First-principles data

At the r²SCAN+rVV10 level, orthorhombic Cs₂BaZnBi₂ [Pmc2₁, #26] shows an energy above hull (E_hull) of 49 meV/atom, a cohesive energy per atom of 2.41 eV/atom, a Fermi-level density of states of 0.02 per eV per atom, an unenhanced Sommerfeld coefficient γ of 0.30 mJ/(mol K²), a density ρ of 5.93 g/cm³ and an E_form (SOC) of -0.638 eV/atom.